Calculated properties

crystal  space group  case  functional  calculated band gap [eV]
YMnScAlO6  P31m  -  HSE06  2.73
ZnInGa  -  (001) film, about 12 Å thick (on the ordered crystal's own axes), with Al for the outermost Ga  HSE06  0.00
AlNbO4  P21212  (100)-plane biaxial strain: -1%  DSH  4.55
BiMoO4F  P21/c  -  HSE06  4.12